Computed values

* ScBr$_3$ (C2/m, #12): r²SCAN+rVV10 hole density of states mass 2.4 m_e, effective density of valence states at 300 K 9.5e+19 per cm³, distance to the next valence band 0.02 eV
* Rb6CrF12 (P-1): r²SCAN hole density of states mass 23 m_e, effective density of valence states at 300 K 2.8e+21 per cm³
* C$_{10}$H$_{18}$N$_2$O$_6$Zn$_2$ (P2$_1$/c, #14): r²SCAN+rVV10 hole density of states mass 3.4 m_e, effective density of valence states at 300 K 1.5e+20 per cm³, distance to the next valence band 0.00 eV
* CdBr (C2/m, #12): r²SCAN+rVV10 hole density of states mass 7.9 m_e, effective density of valence states at 300 K 5.6e+20 per cm³, distance to the next valence band 1.32 eV
* Sn$_3$O$_4$ (P2$_1$/c, #14): r²SCAN+rVV10 hole density of states mass 3.7 m_e, effective density of valence states at 300 K 1.8e+20 per cm³, distance to the next valence band 0.00 eV
* BiInSeS$_2$ (P2$_1$/m, #11): r²SCAN+rVV10 hole density of states mass 2.5 m_e, effective density of valence states at 300 K 9.7e+19 per cm³, distance to the next valence band 0.00 eV
* GeAsP (C2, #5): r²SCAN+rVV10 hole density of states mass 2.0 m_e, effective density of valence states at 300 K 7e+19 per cm³, distance to the next valence band 0.28 eV
* AsS2 (C2): r²SCAN+rVV10 hole density of states mass 1.5 m_e, effective density of valence states at 300 K 4.7e+19 per cm³, distance to the next valence band 0.02 eV
* C6H8I4N4Pb (C2/c): r²SCAN+rVV10 hole density of states mass 0.99 m_e, effective density of valence states at 300 K 2.5e+19 per cm³, distance to the next valence band 0.00 eV
* BePH (C2/m, #12): r²SCAN+rVV10 hole density of states mass 3.3 m_e, effective density of valence states at 300 K 1.5e+20 per cm³, distance to the next valence band 0.15 eV
* InBr$_2$F (C2/m, #12): r²SCAN+rVV10 hole density of states mass 3.7 m_e, effective density of valence states at 300 K 1.8e+20 per cm³, distance to the next valence band 0.06 eV
* Cd$_2$ZrF$_8$·6H$_2$O (C2/c, #15): r²SCAN+rVV10 hole density of states mass 12 m_e, effective density of valence states at 300 K 1e+21 per cm³, distance to the next valence band 0.00 eV
* PuTiCl$_6$ (C2/m, #12): r²SCAN+U+rVV10 hole density of states mass 16 m_e, effective density of valence states at 300 K 1.6e+21 per cm³, distance to the next valence band of its spin 0.18 eV, distance to the valence top of the other spin 2.23 eV
* AuS$_2$Br (C222$_1$, #20): r²SCAN+rVV10 hole density of states mass 4.9 m_e, effective density of valence states at 300 K 2.7e+20 per cm³, distance to the next valence band 0.11 eV
* GaSnI2Cl (Cmcm): r²SCAN+rVV10 hole density of states mass 1.0 m_e, effective density of valence states at 300 K 2.7e+19 per cm³, distance to the next valence band 0.18 eV
* BiInBr6 (C2): r²SCAN+rVV10 hole density of states mass 4.1 m_e, effective density of valence states at 300 K 2.1e+20 per cm³, distance to the next valence band 0.33 eV
* PdTi$_2$S$_6$ (P$\bar{1}$, #2): r²SCAN+rVV10 hole density of states mass 3.1 m_e, effective density of valence states at 300 K 1.4e+20 per cm³, distance to the next valence band 0.24 eV